Simulation summary

P-3m1 MgCl2(0001)/Cmc2_1 HfGeTe4(010) interface / r²SCAN+rVV10 with HSE06 band edges / valence offset (film less substrate): -4.29 eV / conduction offset (film less substrate): 2.06 eV
P3_121 Se(10-10)/P2_12_12_1 As2O5(101) interface / r²SCAN+rVV10 with HSE06 band edges / valence offset (film less substrate): 2.49 eV / conduction offset (film less substrate): 0.278 eV
Ia-3 Gd2O3(110)/Pm-3m K3AuO(110) interface / r²SCAN+rVV10 with HSE06 band edges (remark: 4f levels left out) / valence offset (film less substrate): -0.90 eV / conduction offset (film less substrate): 3.08 eV
P4_2/ncm AuBr(001)/Fd-3m Ge(100) interface / r²SCAN+rVV10 with HSE06 band edges / valence offset (film less substrate): -1.67 eV / conduction offset (film less substrate): 0.165 eV
Fm-3m CaSe(100)/Fm-3m NiO(100) interface / r²SCAN+rVV10 with HSE06 band edges / valence offset (film less substrate): 1.35 eV / conduction offset (film less substrate): -0.43 eV
P3_121 Te(10-10)/F-43m CdSe(110) interface / r²SCAN+rVV10 with HSE06 band edges / valence offset (film less substrate): 0.826 eV / conduction offset (film less substrate): -0.153 eV
Pnma YAlO3(110)/R-3c LaAlO3(0001) interface, coincidence cell 3 / r²SCAN+rVV10 with HSE06 band edges / valence offset (film less substrate): -0.347 eV / conduction offset (film less substrate): 1.76 eV
I-42d ZnSiAs2(100)/I-42d ZnGeAs2(100) interface, coincidence cell 3 / HSE06 (remark: not checked against measurements) / valence offset (film less substrate): -0.22 eV / conduction offset (film less substrate): 0.42 eV
Fm-3m RbI(100)/I4/mmm Ba2ZrO4(001) interface / r²SCAN+rVV10 with HSE06 band edges / valence offset (film less substrate): -0.70 eV / conduction offset (film less substrate): -0.70 eV
F-43m ZnSe(110) on Fm-3m HfO2(110) / r²SCAN+rVV10 with HSE06 band edges / valence offset (film less substrate): 2.36 eV / conduction offset (film less substrate): -0.73 eV
I4_1/amd LuPO4(100)/I-42d CuInSe2(101) interface / r²SCAN+rVV10 with HSE06 band edges / valence offset (film less substrate): -3.39 eV / conduction offset (film less substrate): 4.16 eV
R-3m RbHoSe2(11-20) on R-3m NaInSe2(10-11) / r²SCAN+rVV10 with HSE06 band edges (remark: 4f levels left out) / valence offset (film less substrate): 0.700 eV / conduction offset (film less substrate): 1.48 eV